| compound | space group | functional | result |
|---|---|---|---|
| Cu6ZnGa2 | C2/m, no. 12 | r²SCAN | shear modulus 39.2 GPa; Young's modulus 108 GPa; Poisson ratio 0.37; density 8.76 g/cm³; hydrostatic bulk modulus 142 GPa; universal anisotropy index 7.1 |
| YGe3 | Pm-3m, no. 221 | r²SCAN | formation energy -0.34 eV/atom |
| Ag2HgSnTe2Se2 (100) surface | C2, no. 5 | r2SCAN+rVV10 | surface semilocal electron affinity 4.83 eV; surface semilocal ionisation energy 4.95 eV |
| CaScZnGa | F-43m, no. 216 | r²SCAN | bulk modulus 59 GPa |